[the study of adsorption in HSE06 (starting from r2SCAN's structures)] MoAlGe (molybdenum aluminum germanide) (F222, #22), (111) facet (remark: on one of two sides that nearly tie): HSE06 adsorption energy of CO = -1.494 eV